We ran r²SCAN on a neutral Mg-on-Ga antisite in InGaMgO4 in R3m (28-atom cell) and found that its net spin magnetization integrated over the cell is 0.999 μ_B and its maximum atom-resolved spin moment is 0.513 μ_B.